Cs2YbBrCl3 (I4mm) by r2SCAN+rVV10 => distance between the nearest ytterbium and chlorine atoms 2.67 Å, distance between the nearest ytterbium and bromine atoms 2.90 Å, distance between the nearest cesium and chlorine atoms 3.48 Å, distance between the nearest cesium and bromine atoms 3.51 Å
tetragonal Ba2CuScO4 (P4/mmm) by r2SCAN (remark: without LO-TO splitting) => highest optical phonon frequency at Γ 683 cm^-1
oldhamite (CaS), S_i, in the growth that favours it most by r2SCAN with HSE06 band edges => E_form (EF at midgap) 2.11 eV
rhombohedral Ac2SiI2 (R-3m) by HSE06 => calculated energy band gap of an isolated layer 0.85 eV
hexagonal EuCuBi (P6_3/mmc) by r2SCAN+rVV10 => Cu quadrupolar coupling magnitude 29.3 MHz, highest ν_NQR(Cu) 14.6 MHz, electric field gradient Vzz at Bi -21.2 ×10²¹ V/m², electric field gradient asymmetry η at the bismuth nucleus 0.00, Bi quadrupolar coupling magnitude 217 MHz, highest ν_NQR(Bi) 36.1 MHz
orthorhombic V6Mo5Al (Immm) by r2SCAN => modulus of rigidity 76 GPa, Young's modulus E 205 GPa
trigonal Mn4Nb2O9 (P-3c1), at 300 K by r2SCAN+U => median mean free path (MFP) of heat-conducting phonons 27 nm, median phonon group velocity (heat-carrying modes) 3.1 km s⁻¹, median lifetime of heat-carrying phonons 6.0 ps
Na3InSb2 (P21/c) by PBEsol => calculated maximum gap around the Fermi energy 0.343 eV, calculated E_gap (HOMO-LUMO) 0.343 eV